Simulation summary

GaScOBr2 (Cmcm); HSE06; computed E_g: 3.42 eV